{"compound": "V3Si (110) [Pm-3n]/BAsO4 (100) [I-4]", "method": "r²SCAN+rVV10", "smallest cross-interface atomic separation [Å]": 1.83, "dipole-induced potential shift at the interface [eV]": -2.50}
{"compound": "Ti2AlC (0001) [P6_3/mmc]/InAs (110) [F-43m]", "method": "r²SCAN+rVV10", "smallest cross-interface atomic separation [Å]": 2.46, "dipole-induced potential shift at the interface [eV]": 0.58}
{"compound": "Rh (110) [Fm-3m]/Sr3BiN (110) [Pm-3m]", "method": "r²SCAN+rVV10", "smallest cross-interface atomic separation [Å]": 1.88, "dipole-induced potential shift at the interface [eV]": 3.13}
{"compound": "AlF3 (01-12) [R-3c]/SiO2 (001) [I-42d]", "method": "r²SCAN+rVV10", "smallest cross-interface atomic separation [Å]": 1.67, "dipole-induced potential shift at the interface [eV]": 0.69}
{"compound": "P63/mmc Pt2Si3(10-10) on Fm-3m MgS(100)", "method": "r²SCAN+rVV10", "smallest cross-interface atomic separation [Å]": 2.24, "dipole-induced potential shift at the interface [eV]": 1.23}
{"compound": "Pm-3m LuMg(100) on P63/m Si3N4(10-10)", "method": "r²SCAN+rVV10", "smallest cross-interface atomic separation [Å]": 2.16, "dipole-induced potential shift at the interface [eV]": -1.54}
{"compound": "C (110) [Fd-3m]/CaZn2As2 (0001) [P-3m1]", "method": "r²SCAN+rVV10", "smallest cross-interface atomic separation [Å]": 2.05}
{"compound": "Im-3m Fe(110) on Fm-3m K2Te(110)", "method": "r²SCAN+rVV10", "smallest cross-interface atomic separation [Å]": 2.74, "dipole-induced potential shift at the interface [eV]": 2.77}
{"compound": "LaH2 (110) [Fm-3m]/Tb2O2Te (103) [I4/mmm]", "method": "r²SCAN+rVV10", "smallest cross-interface atomic separation [Å]": 2.31, "dipole-induced potential shift at the interface [eV]": -1.13}
{"compound": "P4/mmm MnIr(101) on P212121 BaGeO3(001)", "method": "r²SCAN+rVV10", "smallest cross-interface atomic separation [Å]": 2.13, "dipole-induced potential shift at the interface [eV]": 3.41}
{"compound": "F-43m ZnSe(100) on I-42d MgGeP2(001)", "method": "r²SCAN+rVV10", "min. cross-interface atomic distance [Å]": 2.31}
{"compound": "TaSb2 (20-1) [C2/m]/Ba2ZrS4 (001) [I4/mmm]", "method": "r²SCAN+rVV10", "smallest cross-interface atomic separation [Å]": 2.49, "dipole-induced potential shift at the interface [eV]": 1.38}
{"compound": "TaSi2 (10-10) [P6_422]/HgF2 (110) [Fm-3m]", "method": "r²SCAN+rVV10", "smallest cross-interface atomic separation [Å]": 1.64, "dipole-induced potential shift at the interface [eV]": -1.74}
{"compound": "Cu (100) [Fm-3m]/HfO2 (001) [P4_2/nmc], coincidence cell 4", "method": "r²SCAN+rVV10", "smallest cross-interface atomic separation [Å]": 1.99, "dipole-induced potential shift at the interface [eV]": 0.202}
{"compound": "TiGe2 (010) [Fddd]/AuSn (0001) [P6_3/mmc]", "method": "r²SCAN+rVV10", "smallest cross-interface atomic separation [Å]": 2.59}
{"compound": "RuO2 (100) [P4_2/mnm]/GaP (110) [F-43m]", "method": "r²SCAN+rVV10", "smallest cross-interface atomic separation [Å]": 1.63, "dipole-induced potential shift at the interface [eV]": 0.741}